{"compound": "NaGaSn7", "space_group": "P3m1", "method": "G0W0@HSE06 with spin-orbit coupling", "E_inv (G0W0, negative for inverted bands) [eV]": -0.05, "energy margin of the class assignment at the G0W0 level [eV]": 0.05, "lasting inversion energy E_inv at the G_0W_0 level [eV]": -0.05}